Computed values

* Sr2PdO3 (Immm), (110)-oriented surface, outermost layer half a plane of O, subsurface Sr2PdO2: r2SCAN theoretical Eg(surface) 0.15 eV
* La3MgAlS7 (P63), (10-10) surface, ending in S over S and La: r2SCAN theoretical Eg(surface) 2.37 eV
* ordered Ga1.75Al0.25O3 (P-1), (001)-oriented surface, outermost layer O, subsurface 2 Ga, O and O: r2SCAN theoretical Eg(surface) 2.68 eV
* hexagonal lithium phosphide, (0001)-oriented surface, outermost layer Li, subsurface LiP: r2SCAN theoretical Eg(surface) 1.10 eV
* Gd2W4O15 (P2_1/c), (010)-oriented surface, outermost layer half a plane of O, subsurface O, O, W, O, half a plane of O and W: r2SCAN theoretical Eg(surface) 3.97 eV
* ordered GeTe0.8Se0.2 (C2/m), (11-1)-oriented surface, outermost layer half a plane of Se, subsurface Ge: r2SCAN+rVV10 theoretical Eg(surface) 0.13 eV
* Sn2OF2 (C2/m), (100)-oriented surface, outermost layer Sn, subsurface 2 F: r2SCAN+rVV10 theoretical Eg(surface) 2.62 eV
* AuSc3O6 (P-1), (1-10)-oriented surface, outermost layer half a plane of O, subsurface O: r2SCAN theoretical Eg(surface) 1.75 eV
* C16H15CdClN2O2S (P-1), (10-1)-oriented surface, outermost layer H, subsurface H (out of CH2), S, C, half a plane of C, H, CH (out of CH2), CH and C: r2SCAN+rVV10 theoretical Eg(surface) 1.93 eV
* ScMoO4 (Pbcn), (011)-oriented surface, outermost layer O, subsurface O and 2 O: r2SCAN+U theoretical Eg(surface) 0.66 eV
* strontium pyrotantalate (Cmc2_1), (010)-oriented surface, outermost layer Sr, subsurface O: r2SCAN theoretical Eg(surface) 3.50 eV
* BaSr2V2O8 (R-3m), (10-11) surface, ending in half a plane of Ba over Sr: r2SCAN theoretical Eg(surface) 3.86 eV
* AgPtTeO6 (C2/c), (001)-oriented surface, outermost layer half a plane of Ag, subsurface 3 O: r2SCAN theoretical Eg(surface) 0.00 eV
* Ca4GaNbO8 (P21/c), (10-1) surface, ending in NbO2 over Ca: r2SCAN theoretical Eg(surface) 3.28 eV
* KInTe2 (I4/mcm), (211)-oriented surface, outermost layer KIn, subsurface Te: r2SCAN+rVV10 theoretical Eg(surface) 1.31 eV